DFT results

Nb3VGa2C2 (P3m1)
functional: DFT (r2SCAN)
electronic density of states at the Fermi level N(EF): 0.46 per eV per atom

Ba₂CuAu₆Ge (#166)
functional: DFT (r2SCAN)
Ba 5d partial density of states at the Fermi level per eV per Ba atom: 0.57
Cu 3d partial density of states at the Fermi level per eV per Cu atom: 0.14
Au 5d partial density of states at the Fermi level per eV per Au atom: 0.077
Ge 4s partial density of states at the Fermi level per eV per Ge atom: 0.13
Ge 4p partial density of states at the Fermi level per eV per Ge atom: 0.38

(010)-oriented BaO₃ surface (#41), 10.7 Å film
functional: hybrid DFT (HSE06)
conduction band minimum below the vacuum level: 0.94 eV

CH4LiN3 (P21/c)
functional: r2SCAN+rVV10
electron effective mass along the b axis: 0.71 m_e
conduction-band effective mass at 10° from the c axis: 0.76 m_e
mn* at 10° to the bc-plane normal: 2.0 m_e

KAcTe₂ (#194)
functional: r2SCAN+rVV10
minimum actinium–tellurium bond distance d_min: 3.34 Å
minimum potassium–tellurium bond distance d_min: 3.58 Å

CuSn(BO₃)₂ (#2)
functional: DFT (r2SCAN)
C44: 54.9 GPa
C55: 54.5 GPa
C66: 106 GPa
C14: -33.7 GPa
C15: -4.2 GPa
C16: 21.3 GPa

RbAuTe (#51)
functional: r2SCAN+rVV10 and r2SCAN
electron Fröhlich coupling constant: 1.53
Eb (electron polaron): 18 meV
polaron-renormalized electron effective mass: 0.63 m_e
Fröhlich electron-phonon coupling parameter for holes: 1.48
hole polaron binding energy: 17 meV
h⁺ polaron eff. mass: 0.84 m_e

Na2ThBr2I4 (C2/m)
functional: DFT (r2SCAN)
theoretical minimum direct energy gap: 3.635 eV

Ba2SeS (R-3m), F on Se's site
functional: DD-RSH-CAM
remark: further charges may be stable
charge-state transition level (+1/0) referenced to the VBM: 3.55 eV
charge-state transition level (+1/0) under the CBM: 0.04 eV

Fe5CoNi (R3m), +4.5% biaxial strain in the (10-10) plane, other dimensions held
functional: DFT (PBEsol)
remark: doubtful
theoretical band-gap energy: 0.00 eV

Sr₂ScIr₄Ge₃ (#115)
functional: DFT (r2SCAN)
Sc quadrupolar coupling magnitude: 8.77 MHz
highest zero-field quadrupole resonance frequency of the Sc nuclei: 1.88 MHz

AlB2-type UB₂
functional: rVV10
magnetic moment per atom: 0.00 μB per atom

Cr₂SiBi (#2)
functional: r2SCAN+rVV10
cell volume per atom: 18.8 Å^3/atom

RbCs₂Cu₃P₂ (#166)
functional: DFT (PBEsol)
bulk modulus K: 24 GPa

Hg4AgAl3 (P4/mmm)
functional: hybrid DFT (HSE06)
ΔEf: 0.15 eV/atom

InAl₆Sb₇ (#146)
functional: revTPSS
me*: 0.30 m_e